DFT results

Formula  Space group  System  Functional  Remark  Result
CrTi₃C₃N  Cm, monoclinic  neutral vacant C site (Va_C) (site 1 of 3), 32 atoms/cell  HSE06 hybrid DFT  -  density of states within about 0.4 eV of the Fermi level 0.160 states/eV per atom; net spin moment of the cell 0.047 μB; largest spin moment on one atom 2.289 μB
Sc₄VRu₅  P4/mmm, tetragonal  neutral Sc on the Ru site (Sc_Ru) (site 2 of 3), 40 atoms/cell  DFT (PBEsol)  -  density of states within about 0.4 eV of the Fermi level 0.733 states/eV per atom
SrAg2InGa  Imm2  neutral Ag-on-In antisite, 25-atom cell  HSEsol  -  density of states within about 0.4 eV of the Fermi level 0.401 states/eV per atom
Pt₄AlGa₃  Im3̄m, cubic  -  r2SCAN meta-GGA  -  density of states within about 0.4 eV of the Fermi level 0.378 states/eV per atom; highest zone-centre vibration of the computed cell 230.3 cm⁻¹
Mg4Ag4Bi3Sb  I4mm  -  optB86b-vdW  -  density of states within about 0.4 eV of the Fermi level 0.217 states/eV per atom
YRh₂Pt  C2/m, monoclinic  Al-for-Pt substitution (Al_Pt) (site 1 of 2), 1/9 substitution  r2SCAN meta-GGA  -  density of states within about 0.4 eV of the Fermi level 0.658 states/eV per atom
IrSn₂  Fm3̄m, cubic  In-for-Sn substitution (In_Sn), 1/16 substitution  r2SCAN meta-GGA  -  density of states within about 0.4 eV of the Fermi level 0.417 states/eV per atom
RuCo₂Ni  P4/mmm, tetragonal  -  DFT-LDA  -  density of states within about 0.4 eV of the Fermi level 1.664 states/eV per atom; spin polarisation near the Fermi level -8.38 %; largest spin moment on one atom 1.203 μB
BaSrAu₂Si₂  P6̄m2, hexagonal  -  OFR2  -  density of states within about 0.4 eV of the Fermi level 0.585 states/eV per atom
MgPd₂Ga  P4/mmm, tetragonal  neutral vacant Mg site (Va_Mg), 32 atoms/cell  HSE06 hybrid DFT  -  density of states within about 0.4 eV of the Fermi level 0.303 states/eV per atom
LaAu₄Ga₃  P4/mmm, tetragonal  Cd-for-Ga substitution (Cd_Ga) (5-fold site), 1/12 substitution  DFT (PBEsol)  -  density of states within about 0.4 eV of the Fermi level 0.443 states/eV per atom
NbPt₇  C2/m, monoclinic  neutral vacant Pt site (Va_Pt) (next to 1 Nb and 11 Pt), 32 atoms/cell  r2SCAN+SOC  -  density of states within about 0.4 eV of the Fermi level 0.816 states/eV per atom
IrNi₃Ge₂  Pmc2₁, orthorhombic  neutral vacant Ni site (Va_Ni) (4-fold site), 24 atoms/cell  optB88-vdW  -  density of states within about 0.4 eV of the Fermi level 0.437 states/eV per atom
VRh  P4/mmm, tetragonal  -  WC  -  density of states within about 0.4 eV of the Fermi level 1.108 states/eV per atom
ZrTiSe₃Te  P3m1, trigonal  neutral vacant Te site (Va_Te), 54 atoms/cell  DFT-LDA  -  density of states within about 0.4 eV of the Fermi level 0.423 states/eV per atom
TiGaO3  R3c  -  rVV10  -  density of states within about 0.4 eV of the Fermi level 0.580 states/eV per atom; spin polarisation near the Fermi level 91.83 %; largest spin moment on one atom 0.884 μB
LaZnHfAs₃  P2₁/m, monoclinic  under uniaxial strain of +2.4% in the [001] direction, other dimensions fixed  HSE06 hybrid DFT  -  density of states within about 0.4 eV of the Fermi level 0.081 states/eV per atom
TiTaC  R3m, rhombohedral  Sc-for-Ta substitution (Sc_Ta) (site 1 of 2), 1/8 substitution  DFT (PBEsol)  -  density of states within about 0.4 eV of the Fermi level 0.619 states/eV per atom
Hf₂Zr₄Pt₃AuNi₂Al₆  Cm, monoclinic  -  DFT (PBEsol)  -  density of states within about 0.4 eV of the Fermi level 0.459 states/eV per atom
Nb₂W₂S₃Se₅  Pm, monoclinic  neutral vacant Se site (Va_Se) (site 3 of 5), 24 atoms/cell  r2SCAN+D3(BJ)  -  density of states within about 0.4 eV of the Fermi level 0.385 states/eV per atom
LaZnRhGe2  I-4m2  neutral Rh vacancy, 25-atom cell  HSE06 hybrid DFT  -  density of states within about 0.4 eV of the Fermi level 0.306 states/eV per atom
β-Ti₃Au  -  Zr-for-Au substitution (Zr_Au), x_Zr = 25%  rSCAN  -  density of states within about 0.4 eV of the Fermi level 1.223 states/eV per atom
NbW₃Se₅Te₃  P3m1, trigonal  -  r2SCAN+rVV10  -  density of states within about 0.4 eV of the Fermi level 0.253 states/eV per atom
Ge3Si2C  P3m1  at 6 GPa  HSE06 hybrid DFT  -  density of states within about 0.4 eV of the Fermi level 0.066 states/eV per atom
Ti₄RuNi₃Si₄  Pm, monoclinic  -  DFT-LDA  -  density of states within about 0.4 eV of the Fermi level 0.715 states/eV per atom
Mg₄Au₂Ag₃  P3̄m1, trigonal  Hg-for-Ag substitution (Hg_Ag) (14-fold site), 1/12 substitution  WC  doubtful  density of states within about 0.4 eV of the Fermi level 0.261 states/eV per atom
Rh3Bi2S2  R-3m  -  r2SCAN meta-GGA  -  density of states within about 0.4 eV of the Fermi level 0.513 states/eV per atom
Hf5Te4  I4/m  Re substituting for Hf (12-fold site), 1 in 15  HSE12  -  density of states within about 0.4 eV of the Fermi level 0.408 states/eV per atom
NiCu₃Al₈  C222, orthorhombic  at a pressure of 12 GPa  TASK  -  density of states within about 0.4 eV of the Fermi level 0.297 states/eV per atom
CoCu₂  Cmcm, orthorhombic  -  SCAN+rVV10  -  density of states within about 0.4 eV of the Fermi level 0.462 states/eV per atom; spin polarisation near the Fermi level -34.24 %; largest spin moment on one atom 1.838 μB
Hf₂VS₃Se₃  P1, triclinic  neutral S on the Hf site (S_Hf) (next to 4 S and 2 Se), 36 atoms/cell  OFR2  -  density of states within about 0.4 eV of the Fermi level 0.288 states/eV per atom; spin polarisation near the Fermi level 73.69 %; net spin moment of the cell 4.03 μB; largest spin moment on one atom 1.305 μB
InGaAl₃O₈  Cm, monoclinic  -  DFT-LDA  doubtful: the average over energy may be far from the value at the Fermi level itself, and can even change the other way  density of states within about 0.4 eV of the Fermi level 0.415 states/eV per atom